Task: estimate the HSE06 result for Cu hopping between interstitial positions in HfO2 (monoclinic, doubly positive, unpaired electrons: 1) (remark: this method missed its lab check).
Answer: activation energy for 3D migration 3.15 eV

Task: estimate the CCSD(T) embedded in RPA+ result for Si migration by the interstitial mechanism in GaN (wurtzite, charge +4) (remark: In r2SCAN another form that isn't compact lies up to 0.1 eV below the one that the barrier counts from; this method missed its lab check).
Answer: migration energy within the (0 0 1) plane 2.01 eV

Q: What does r²SCAN give for Cl migration by the vacancy mechanism in MgO (rock-salt, on O's site, paired with a vacancy of O, charge +1) (remark: At the highest saddle the closed shell isn't the lowest electronic state; this method missed its lab check)?
A: The activation energy for 3D migration is 4.80 eV.

Task: estimate the r²SCAN result for the In–vacancy pair moving on the Al sublattice in Al2O3 (corundum, triply negative) (remark: this method missed its lab check).
Answer: activation energy for 3D migration 2.62 eV

Q: What does HSE06 give for Ag migration by the interstitial mechanism in Si2N2O (Cmc21) (orthorhombic, charge +1)?
A: The migration energy (Em) parallel to [0 0 1] is 0.64 eV.

Q: What does r²SCAN give for Au hopping between interstitial positions in In2O3 (bixbyite, triply positive) (remark: this method missed its lab check)?
A: The activation energy for 3D migration is 1.44 eV.

Q: What does CCSD(T) embedded in RPA+ give for Cl hopping between interstitial positions in LiTaO3 (rhombohedral, singly positive) (remark: this method missed its lab check)?
A: The activation energy for 3D migration is 0.98 eV.

Task: estimate the r²SCAN result for Mn hopping between interstitial positions in Si3N4 (P63/m) (β-phase, net charge 0, unpaired electrons: 3).
Answer: migration energy (Em) parallel to [0 0 1] 0.33 eV

Q: What does HSE06 give for Al hopping between interstitial positions in ZnSe (F-43m) (zinc-blende, triply positive) (remark: In r2SCAN a form with the displaced host atom further from the guest, or the host further rearranged, lies up to 0.2 eV below the lowest compact form)?
A: The migration barrier for 3D diffusion is 1.54 eV.

Task: estimate the HSE06 on a learned potential's paths result for Al hopping between interstitial positions in ordered AlSb0.5As0.5 (P-4m2) (ion charge: 3, path: the easiest).
Answer: diffusion barrier 0.53 eV

Q: What does RPA+ on r²SCAN's orbitals give for Mn migration by the interstitial mechanism in Ga2O3 (β-phase, charge +3, unpaired electrons: 4) (remark: this method missed its lab check)?
A: The energy barrier to migration along [0 1 0] is 0.60 eV.

Q: What does HSE06 give for C hopping between interstitial positions in ordered Hf0.5Zr0.5O2 (ordered ferroelectric, doubly negative) (remark: this method missed its lab check)?
A: The energy barrier to migration along [1 0 0] is 1.45 eV.

Q: What does HSE06 give for B hopping between interstitial positions in GaAs (zinc-blende, singly negative)?
A: The activation energy for 3D migration is 0.98 eV.

Q: What does RPA+ on HSE06's orbitals give for Ga hopping between interstitial positions in ZnS (zinc-blende, triply positive) (remark: this method missed its lab check)?
A: The activation energy for 3D migration is 2.18 eV.

Task: estimate the HSE06 on a learned potential's paths result for Ag vacancy migration in wurtz-kesterite Ag2ZnSiS4 (ion charge: 1, path: the easiest).
Answer: diffusion barrier 0.50 eV

Task: estimate the r²SCAN on a learned potential's paths result for Ga hopping between interstitial positions in ordered GaAs0.25P0.75 (P-43m) (ion charge: 3, path: the easiest).
Answer: diffusion barrier 0.79 eV

Task: estimate the HSE06 result for Ni hopping between interstitial positions in BeO (P63mc) (wurtzite, net charge 0).
Answer: migration barrier within the (0 0 1) plane 0.43 eV

Q: What does RPA+ on r²SCAN's orbitals give for the S–vacancy pair moving on the O sublattice in ZrO2 (monoclinic, doubly positive) (remark: this method missed its lab check)?
A: The migration energy within the (1 0 0) plane is 2.40 eV.